DFT results

Sr3Sc4O9 (space group R3, #146), conduction electrons
functional: r²SCAN + spin-orbit coupling
absolute Seebeck coefficient S(T = 300 K) at doping level N = 1e+18 cm⁻³: -628 μV K⁻¹
absolute Seebeck coefficient S(T = 300 K) at doping level N = 1e+19 cm⁻³: -434 μV K⁻¹
absolute Seebeck coefficient S(T = 300 K) at doping level N = 1e+20 cm⁻³: -263 μV K⁻¹
absolute Seebeck coefficient S(T = 300 K) at doping level N = 1e+21 cm⁻³: -124 μV K⁻¹

NbRu6Al5 (space group Immm, #71), (001) slab, t_film = 12.7 Å
functional: r²SCAN+SOC
work function Φ: 4.7 eV

I4/mmm Pt2Si(101) on I41/a HfGeO4(001)
functional: r²SCAN+rVV10
minimum distance across the interface d_min: 2.27 Å
interface dipole Δ: 0.33 eV

Y2AgSb4 (space group P-4m2, #115)
functional: r²SCAN+rVV10
width of the hyperbolic frequency range: 0.00 eV
interband ε2 averaged over 800–2500 nm: 22